DFT results

r2SCAN gives Ru4InSn6 in I-42m a dip position in the reflection spectrum of 720 nm and a reflectance R(λ_dip) of 43 %.
PBEsol+DMFT gives Zr3Nb3SiAs2 in P-62m a largest persistent d-electron local moment in the paramagnet of 0.285 μB, a maximum instantaneous local moment of a d shell of 1.766 μB and a QP mass enhancement of 1.142.
r2SCAN+rVV10 gives C10H6O2N2F6 in P-1 a first-neighbor distance r(H–N) of 1.02 angstrom, a first-neighbor distance r(C–H) of 1.08 angstrom, a first-neighbor distance r(C–O) of 1.22 angstrom, a first-neighbor distance r(C–F) of 1.34 angstrom and a closest C–C contact distance of 1.38 angstrom.
r2SCAN gives the 99Ru Mössbauer effect in Sc6RuIn5 in Cmmm a δIS (Ru, rel. to Ru metal) of -0.16 mm/s, a nuclear quadrupole coupling constant of ruthenium of 0.29 mm/s, a Vzz(Ru) of 3.78 ×10²¹ V/m² and an EFG asymmetry parameter η at the Ru site of 0.49.
r2SCAN gives Hf3Mn2Fe in P4/mmm (remark: doubtful: it includes the strain energy of another functional's geometry) a formation energy from the elements of -0.05 eV atom⁻¹.
r2SCAN predicts that BaBeO2 in Cmcm has a formation energy from the elements of -2.85 eV atom⁻¹.
r2SCAN predicts that a Ta_Ga center in amorphous Ga40O60 (site-averaged, EF at the VBM, referenced to bcc Ta and α-Ga) (remark: the same calculation in HSE06 failed its lab check; a learned potential made the glass) has an E_f (q = +2) of -6.12 eV and an E_f (q = 0) of -0.26 eV.
vdW-DF3-opt1 gives Nb2VW in P4/mmm a theoretical energy gap of 0.00 eV.
r2SCAN+rVV10 predicts that VPS4 in C2/m has a theoretical aV (lowest direct gap) of 0.01 eV, a logarithmic volume derivative of the magnetic moment of 0.22 and a bulk modulus (K) of 24.4 GPa.
r2SCAN gives Ta2WRh9 in P4/mmm an average volume per atom of 14.3 Å^3/atom.
HSE06 predicts that CdRhNiPb in F-43m has a lowest q = 0 optical phonon frequency ν_opt (minus sign if imaginary) of 87.10 cm^-1.
r2SCAN+rVV10 shifted to the HSE06 gap predicts that Cs3Sn2GeBr9 in P-3m1 has a theoretical absorption threshold measured from the band-gap energy of 0.04 eV, a photon energy at which the direct absorption coefficient reaches 10 μm⁻¹ of 1.88 eV, a direct absorption coefficient at 589 nm of 14 per μm and a theoretical maximum power conversion efficiency of a 0.5 μm thick solar cell from direct absorption of 23.6 %.
PBEsol predicts that AgMg2InO4 in I-42m (remark: without LO-TO splitting) has a top zone-centre optical mode of 564 cm^-1.
r2SCAN+rVV10 gives a neutral Ag vacancy in Ba5Ag2As2S in C2/m (Ag-rich) an energy of formation of -0.16 eV.
vdW-DF-cx predicts that KLiCdO2 in P3m1 has an electron band mass of 0.29 m0.
r2SCAN gives Y4AuTeS2 in P2/m an optical absorption per unit volume of a small spherical particle in water between 400 and 700 nm of 31 μm²/μm³ and an optical absorption per unit volume of a small spherical particle in water between 700 and 1350 nm of 8.1 μm²/μm³.